Calculated properties

crystal	symmetry	method	remark	result
Li5NBr2	Immm	r²SCAN+D4	-	unit cell volume 271.4 Å³; number of atoms in the cell 16
SrCa5Zn6	Cmmm	r2SCAN meta-GGA	-	unit cell volume 605.0 Å³; number of formula units Z 2; volume per atom 25.21 Å³
TaNbNi2Ga2	P-4m2	DFT (PBEsol)	-	unit cell volume 91.58 Å³; number of atoms in the cell 6
cubic ZrO2	Fm-3m	r²SCAN+D3	-	unit cell volume 130.9 Å³; number of atoms in the cell 12
MnGa2F6	C2/c	r²SCAN+U	-	unit cell volume (Z = 4) 537.5 Å³; volume per atom 14.93 Å³
Rb2VF2Br4	I4/mmm	MACE-MPA-0+D3(BJ) (machine-learned potential)	doubtful: it relaxed to a cell whose proportions differ from the given one's by over 8%	unit cell volume (18 atoms) 535.4 Å³; volume per atom 29.74 Å³
RbAuS	Cmcm	DFT (PBEsol)	-	unit cell volume 352.5 Å³; number of formula units Z 4
CdZnTe2	Pmc21	DFT (PBEsol)	-	unit cell volume 247.2 Å³; number of formula units Z 2; volume per atom 30.90 Å³
BaRhIrAl2	I-4m2	PET-OMat-S (machine-learned potential)	-	unit cell volume (10 atoms) 215.3 Å³
Al6PAs5	Cm	PET-OMAD-S (machine-learned potential)	-	unit cell volume (24 atoms) 538.9 Å³
TaFe4Ir	P3m1	r2SCAN meta-GGA	-	unit cell volume (6 atoms) 79.98 Å³; volume per atom 13.33 Å³
TiIr8	I4/mmm	PET-OMat-S (machine-learned potential)	-	unit cell volume 262.6 Å³; number of formula units Z 2
Be4SiC3N8	C2	PET-OMAD-S+D3(BJ) (machine-learned potential)	-	unit cell volume 210.3 Å³; number of formula units Z 2
Hg4Sn2S3Te3	P3m1	r2SCAN meta-GGA	-	unit cell volume 306.6 Å³; number of formula units Z 1
La8Ag2Al	C2/m	DFT (PBEsol)	-	unit cell volume (Z = 2) 658.6 Å³
Mg6AlGe	P4/mmm	PET-OMat-S (machine-learned potential)	-	unit cell volume 164.6 Å³; number of atoms in the cell 8; volume per atom 20.58 Å³